DFT results

r2SCAN meta-GGA gives YMnGeO5 (C2/c) a net magnetization of 0.00 μ_B/atom. PBEsol+SOC gives WCo2 (Immm) a net magnetization of 0.26 μ_B/atom. r2SCAN meta-GGA gives TiVMo2 (F-43m) a net magnetization of 0.00 μ_B/atom. PBEsol+SOC gives a (100) slab of EuCuOSe (P4/nmm) (3.9 Å thick film) a net magnetization of 1.57 μ_B/atom. r2SCAN meta-GGA predicts that U2Mo3Si4 (P21/c) has a net magnetization of 0.47 μ_B/atom. r2SCAN meta-GGA predicts that ordered PtSe0.25S0.75 (I-42m) has a net magnetization of 0.00 μ_B/atom. r2SCAN meta-GGA predicts that V8Al7 (P42/mnm) has a net magnetization of 0.00 μ_B/atom. r2SCAN meta-GGA predicts that VRu3P2 (Pmc21) has a net magnetization of 0.00 μ_B/atom. r2SCAN+U predicts that La2ScTiO6 (P21/c) has a net magnetization of 0.10 μ_B/atom. HSE06 hybrid DFT predicts that Li7TaO6 (R3) has a net magnetization of 0.00 μ_B/atom. r2SCAN meta-GGA predicts that Cu2Ni2Fe5O12 (C2/m) has a net magnetization of 0.00 μ_B/atom. r2SCAN meta-GGA predicts that RbGdZnO3 (Cmcm) has a net magnetization of 0.00 μ_B/atom.